Simulation summary

Formula, Symmetry, Functional, Result
Na2ZnSnS4, I-42m, HSE06, cell volume V (16 atoms) 400.2 Å³
In3SbTe2, "Immm, orthorhombic", r²SCAN, cell volume V 352.6 Å³; number of atoms in the cell 12
CsNbTe4Tl2, "I-42m, tetragonal", PBEsol, cell volume V (16 atoms) 602.2 Å³; volume per atom 37.64 Å³
MgRh5, "P-62m, hexagonal", vdW-DF3-opt1, cell volume V (Z = 1) 84.27 Å³
CoPt8, "I4/mmm, tetragonal", CHGNet 0.3.0 (machine-learned potential), cell volume V (18 atoms) 274.5 Å³
GaHf2, "I4/mcm, tetragonal", r²SCAN, cell volume V 235.0 Å³; number of formula units Z 4
CK2N2, "C2/m, monoclinic", PBEsol+D3(BJ), cell volume V (10 atoms) 168.4 Å³; volume per atom 16.84 Å³
PdSi2Zr2, "Immm, orthorhombic", r2SCAN+rVV10, cell volume V 168.7 Å³; number of atoms in the cell 10
N5TaY4, "I4, tetragonal", r²SCAN, cell volume V 273.7 Å³; number of formula units Z 2; volume per atom 13.69 Å³
SnSi5Ge2C4, Pm, r²SCAN, cell volume V 180.2 Å³; number of formula units Z 1
Mo2SSe3, P21/m, SevenNet-l3i5+D3(BJ) (machine-learned potential), cell volume V 233.0 Å³; number of atoms in the cell 12
MoN2Ti, "P-6m2, hexagonal", PET-MAD-S 1.6 (machine-learned potential), cell volume V (4 atoms) 38.44 Å³
Cr2O12Se4Zn, "Pc, monoclinic", r2SCAN+U, cell volume V 515.7 Å³; number of atoms in the cell 38
AsHg2PSr, "P4mm, tetragonal", PET-OMAD-S (machine-learned potential), cell volume V 136.8 Å³; number of atoms in the cell 5
Cd3Te4Zn, "Amm2, orthorhombic", PET-OMAD-S+D3(BJ) (machine-learned potential), cell volume V 502.6 Å³; number of formula units Z 2; volume per atom 31.41 Å³
FrGaSSe, "P-1, triclinic", HSE06, cell volume V (8 atoms) 281.1 Å³